Computed values

B1 MnO | r2SCAN meta-GGA | unit cell volume (8 atoms): 86.00 Å³
TiNbRu4Al2 (P4/mmm) | DFT (PBEsol) | unit cell volume (8 atoms): 112.1 Å³
Ga6TeSe2S3 (P3m1) | BEEF-vdW | unit-cell volume (Z = 1): 317.1 Å³ | volume per atom: 26.42 Å³
Li<sub>7</sub>Ga (P-1, #2) | HSE06 hybrid DFT | cell volume V: 142.3 Å³ | number of atoms in the cell: 8
RbMgAuTe2 (Cmme) | SOGGA | unit cell volume: 644.2 Å³ | number of formula units Z: 4
SrMg<sub>2</sub>O<sub>3</sub> (Immm, #71) | r2SCAN meta-GGA | volume of the unit cell (Z = 2): 146.5 Å³ | volume per atom: 12.21 Å³
ZrN (P6<sub>3</sub>/mmc, #194) | DFT (PBEsol) | volume of the unit cell (4 atoms): 49.14 Å³ | volume per atom: 12.28 Å³
Zn7S3Se4 (Imm2) | r2SCAN meta-GGA | unit cell volume (Z = 2): 596.8 Å³
L10 PdZn (P4/mmm) | r2SCAN meta-GGA | volume of the unit cell (2 atoms): 27.86 Å³ | volume per atom: 13.93 Å³
SrIF (Pnma, #62) | r2SCAN meta-GGA | unit cell volume: 338.4 Å³ | number of formula units Z: 4 | volume per atom: 28.20 Å³
Cs2Ag2ZrSe4 (C222) | r2SCAN meta-GGA | volume of the conventional unit cell (18 atoms): 582.1 Å³
AgInSe<sub>2</sub> (Pmn2<sub>1</sub>, #31) | HISS | volume of the unit cell: 225.7 Å³ | number of atoms in the cell: 8